Simulation summary

At the hybrid DFT (HSE06) level, rhombohedral PbLaOF3 (R3m) shows a calculated bandgap energy of 5.22 eV.